Computed values

ZrNi2Si2 (zirconium nickel silicide) in I4/mmm, No. 139 by mBEEF → conventional cell volume 133.5 Å³, number of formula units Z 2
intermetallic LaZn4In in Cmmm, No. 65 by SOGGA → conventional cell volume 224.3 Å³, number of formula units Z 2
zinc-blende ZnS in F-43m by PET-MAD-S 1.6 (machine-learned potential) → unit cell volume 156.6 Å³, number of atoms in the cell 8
intermetallic MgAuGa in F-43m, No. 216 by r²SCAN → unit cell volume 237.8 Å³, number of formula units Z 4
intermetallic TaMo in P21/m, No. 11 by r²SCAN → cell volume 133.4 Å³, number of formula units Z 4, volume per atom 16.68 Å³
γ′-Cu3Al by r²SCAN → volume of the unit cell (Z = 2) 96.32 Å³, volume per atom 12.04 Å³
Ti2S in P63/mmc by r2SCAN+SOC → unit-cell volume 96.36 Å³, number of atoms in the cell 6
SrCaMoTe4 (strontium calcium molybdenum telluride) in P2/m, No. 10 by r²SCAN → conventional cell volume (56 atoms) 1819 Å³
PtO(SeO4) in P21/c by r2SCAN+rVV10 → volume of the conventional unit cell 352.0 Å³, number of atoms in the cell 28
Cd3S2Te in R3m, No. 160 by PET-OMAD-S (machine-learned potential) → unit cell volume (hexagonal axes, 18 atoms) 498.0 Å³
Ag2AlBO4 in I-4, No. 82 by HSE → unit cell volume (Z = 2) 174.3 Å³, volume per atom 10.90 Å³
PtNiSi (platinum nickel silicide) in F-43m, No. 216 by GGA-PBEsol → unit cell volume (12 atoms) 170.4 Å³
MnFe6Co4Al in Pmma by r²SCAN → cell volume V 283.2 Å³, number of formula units Z 2
CaCu5-type SrCu5 by r²SCAN → unit cell volume 93.84 Å³, number of formula units Z 1
Ca2CdO3 in P-3m1 by optB88-vdW → unit cell volume 82.59 Å³, number of atoms in the cell 6, volume per atom 13.77 Å³
SrCuSb (strontium copper antimonide) in P63/mmc, No. 194 by revPBE → unit-cell volume (6 atoms) 164.9 Å³
Ge2TeI2 in P-3m1, No. 164 by r2SCAN+D4 → conventional cell volume 161.4 Å³, number of formula units Z 1
Ta5Ru in Cmmm by rVV10 → conventional cell volume (Z = 2) 211.9 Å³, volume per atom 17.66 Å³
PbCd4S3Se2 in Imm2, No. 44 by GGA-PBEsol → unit cell volume 556.7 Å³, number of atoms in the cell 20
intermetallic RePd12 in Im-3, No. 204 by r²SCAN → cell volume V (Z = 2) 401.2 Å³, volume per atom 15.43 Å³
intermetallic YRh3Sn2 in P6mm, No. 183 by GGA-PBEsol → unit cell volume 115.8 Å³, number of formula units Z 1, volume per atom 19.30 Å³
V15FeC8 in Cm by r²SCAN → cell volume (48 atoms) 513.1 Å³
ordered Cd0.4Zn0.6O in Cm, No. 8 by BEEF-vdW → cell volume 285.6 Å³, number of atoms in the cell 20, volume per atom 14.28 Å³
wurtzite AlP in P63mc by rSCAN → conventional cell volume (4 atoms) 81.99 Å³